When monoclinic Ba-Pd-Au compound Ba2Pd2Au (C2/m) is calculated with r²SCAN, the permittivity at 633 nm (ε1) is 2.9 and the permittivity at 633 nm (ε2) is 12.

When cubic bismuth palladium sulfide (BiPdS) (P213) is calculated with r²SCAN, the permittivity at 633 nm (ε1) is 3.7 and the permittivity at 633 nm (ε2) is 18.